Simulation summary

r2SCAN meta-GGA predicts that cubic Ba₂MgZn (space group Fm-3m) has a density of states at the Fermi level of 0.73 per eV per atom. r2SCAN meta-GGA gives Na2ZnSi3O8 (space group P21) a ∂Eg/∂p of 62.3 meV/GPa, a calculated V(dE_g/dV) of -3.13 eV, a calculated slope of the minimum direct gap vs. ln(V/V0) of -3.13 eV and a hydrostatic bulk modulus of 50.2 GPa. r2SCAN with HSE06 band edges gives the point defect Va_Si in tetragonal SrMg₃SiN₄ (space group I4₁/a) a (1−/2−) thermodynamic transition level above the valence band edge of 1.87 eV, a (1−/2−) thermodynamic transition level below the conduction band edge of 1.90 eV, a (3−/4−) thermodynamic transition level above the valence band edge of 2.55 eV and a (3−/4−) thermodynamic transition level below the conduction band edge of 1.21 eV. r2SCAN meta-GGA gives tetragonal MgZr₃Tc₂ (space group P4/mmm) a 4d-projected electron count per Zr site in the occupied bands of 3.1, a centroid of the occupied Zr 4d PDOS (EF = 0) of -1.93 eV, a 4d-projected electron count per Tc site in the occupied bands of 6.3 and a centroid of the occupied Tc 4d PDOS (EF = 0) of -1.88 eV. PBE0 gives the (Sr_Zr + Y_Zr) complex in monoclinic zirconia (space group P2₁/c) (remark: the host may rearrange around Sr_Zr–Y_Zr(-1)) a (1−/3−) thermodynamic transition level above the valence band edge of 2.04 eV. r2SCAN meta-GGA predicts that cubic K₄CuMg₃F₁₂ (space group Im-3m) has a magnetic moment on the copper atom of 0.80 μB. PET-MAD-S 1.6 (machine-learned potential) gives orthorhombic InAl₃AsBi₃ (space group Amm2) a Hill shear modulus of 24.33 GPa, a VRH-averaged elastic modulus E of 62.16 GPa, a Poisson's ratio νH in the Hill approximation of 0.278, a vL (polycrystal) of 3.641 km s⁻¹, a speed of sound (shear waves, polycrystal) of 2.020 km s⁻¹ and an elastic Debye temperature θD of 212.7 K. r2SCAN+rVV10 gives amorphous Si40Ge28W24Ti8 oxide (remark: a learned potential made the glass) a vibrational specific heat (harmonic, T = 500 K) of 0.580 J/(g K) and a vibrational specific heat (harmonic, T = 600 K) of 0.611 J/(g K). r2SCAN+rVV10 predicts that Sr2ZnAsP (space group Cmc21) (at 300 K) has an intragrain lattice thermal conductivity along a for a grain size of 100 nm of 1.2 W/(m K), a κL ∥ b (within one 100 nm grain) of 0.47 W/(m K) and a κL ∥ c (within one 100 nm grain) of 0.86 W/(m K). r2SCAN meta-GGA gives monoclinic La₂MgHfO₆ (space group P2₁/c) a magnitude of e²qQ/h at the Mg site of 0.764 MHz, a highest pure quadrupole resonance frequency of magnesium of 0.207 MHz, an electric field gradient Vzz at Hf of -4.18 ×10²¹ V/m², a Hf quadrupolar asymmetry parameter ηQ of 0.92, a magnitude of e²qQ/h at the Hf site of 341 MHz and a highest pure quadrupole resonance frequency of hafnium of 66.4 MHz. Experimentally, Au on ZrO2 has a Schottky barrier for electrons of 3.5 eV (ALD film on (100) Si, internal photoemission). r2SCAN+rVV10 with HSE06 band edges predicts that the Au (111)/ZrO₂ (001) (baddeleyite type) interface has an n-type Schottky barrier height of 1.75 eV. r2SCAN meta-GGA predicts that monoclinic SrRhGa₁₁ (space group C2/m) has an atomic volume of 19 Å3/atom. HSE06 hybrid DFT predicts that monoclinic KCoB₄O₆F₃ (space group P2₁/c) has a largest sphere-integrated Co moment magnitude of 2.65 μB. r2SCAN + spin-orbit coupling predicts that hole-type charge carriers in rhombohedral Sr₂Ca(AsO₄)₂ (space group R-3m) has a Seebeck coefficient α for a doping density of 1e+18/cm³ at 600 K of 815 uV/K, a Seebeck coefficient α for a doping density of 1e+19/cm³ at 600 K of 617 uV/K, a Seebeck coefficient α for a doping density of 1e+20/cm³ at 600 K of 419 uV/K and a Seebeck coefficient α for a doping density of 1e+21/cm³ at 600 K of 227 uV/K. r2SCAN+rVV10 predicts that monoclinic NdSm₃S₆ (space group P2₁/m) has a VB1–VB2 splitting of 0.37 eV. r2SCAN+D4 predicts that monoclinic GeSiSe₃ (space group P2₁/c) has a calculated smallest direct gap of 2.07 eV. r2SCAN meta-GGA predicts that rhombohedral Gd₆WO₁₂ (space group R-3) has an electric field gradient Vzz at Gd of -25.4 ×10²¹ V/m², a Gd quadrupolar asymmetry parameter ηQ of 0.40, a magnitude of e²qQ/h at the Gd site of 781 MHz, a highest pure quadrupole resonance frequency of gadolinium of 401 MHz, an electric field gradient Vzz at W of 15.8 ×10²¹ V/m² and a W quadrupolar asymmetry parameter ηQ of 0.00. r2SCAN meta-GGA predicts that rhombohedral Sc₄Ir₂Pt (space group R-3m) has a reflectance at 450 nm of 41 %, a reflectance at 550 nm of 59 %, a reflectance at 633 nm of 59 % and a reflectance at 650 nm of 58 %. r2SCAN+U+rVV10 shifted to the HSE06 gap predicts that KCaFeBr5 (space group C2/c) has a refractive index nearly perpendicular to (100) at a wavelength of 589 nm of 1.76, a refractive index along the b axis at 589 nm of 1.78 and a refractive index at 589 nm at 4° to the c axis of 1.78. BEEF-vdW predicts that tetragonal LaY₃Ag₂ (space group P4/mmm) has an atomic volume of 28 Å3/atom. r2SCAN meta-GGA predicts that orthorhombic lithium dihydrogen arsenate (LiH₂AsO₄) (space group Pna2₁) has a calculated bandgap energy of 5.0 eV. When ZnO (P63mc) is measured, the defect level above the valence band is 450 meV, or 0.45 eV (for Au, acceptor, approximate) and the defect level above the valence band is 450 meV (for Au, acceptor, on Zn site). DD-RSH-CAM predicts that the point defect Au_Zn in zinc oxide (ZnO) (remark: further charges may be stable) has a (3+/1+) thermodynamic transition level above the valence band edge of 0.67 eV, a (3+/1+) thermodynamic transition level below the conduction band edge of 3.25 eV, a (1+/0) thermodynamic transition level above the valence band edge of 1.18 eV, a (1+/0) thermodynamic transition level below the conduction band edge of 2.75 eV, a (0/1−) thermodynamic transition level above the valence band edge of 2.51 eV and a (0/1−) thermodynamic transition level below the conduction band edge of 1.42 eV. r2SCAN+rVV10 predicts that trigonal CrGa₂S₄ (space group P-3m1) has a magnetization M of 0.6 μB per atom. r2SCAN meta-GGA gives a (101)-oriented surface of tetragonal Hf₃Ni₄Sb₄ (space group I-42m) (top layer Sb, then Ni, from the bulk band edges) an E_vac − E_VBM of 4.9 eV.